Simulation summary

Within MACE-MPA-0 (machine-learned potential), Zr2Si3C4Ge in I-4m2, tetragonal is found to have a cell volume V of 285.6 Å³ and a number of atoms in the cell of 20.
FePt2Au in P4/mmm was studied in EAM (force field) (remark: doubtful: it relaxed to a cell whose proportions differ from the given one's by over 8%), where its cell volume V equals 56.93 Å³, its number of atoms in the cell equals 4 and its volume per atom equals 14.23 Å³.
Within PET-OMat-S (machine-learned potential), 2H-ZnS is found to have a cell volume V of 80.91 Å³ and a number of atoms in the cell of 4.
rock-salt LiBr in Fm-3m was studied in PBE+SOC, where its cell volume V equals 170.1 Å³, its number of formula units Z equals 4 and its volume per atom equals 21.27 Å³.
Within DFT (r2SCAN), DyTaN2 in P63/mmc is found to have a cell volume V of 96.32 Å³ and a number of formula units Z of 2.
LiMgAuSn in F-43m, cubic was studied in DFT (r2SCAN), where its cell volume V (16 atoms) equals 297.3 Å³.
MoO2Cl2·H2O in Pmn2_1, orthorhombic was studied in r2SCAN+rVV10, where its cell volume V equals 240.2 Å³ and its number of formula units Z equals 2.
SrGaSn in P6_3/mmc, hexagonal was studied in r2SCAN+rVV10, where its cell volume V equals 335.3 Å³ and its number of formula units Z equals 4.
YMn2O6 in P-31m was studied in DFT-PBEsol, where its cell volume V (Z = 1) equals 99.15 Å³.
CuAu-type InGaP2 was studied in SevenNet-l3i5+D3(BJ) (machine-learned potential), where its cell volume V equals 90.78 Å³ and its number of atoms in the cell equals 4.
Within DFT (r2SCAN), NiZnSn in F-43m, cubic is found to have a cell volume V (12 atoms) of 203.3 Å³ and a volume per atom of 16.94 Å³.
Within PET-OMat-S (machine-learned potential), KScN2I2 in P4/mbm, tetragonal is found to have a cell volume V (Z = 2) of 377.6 Å³.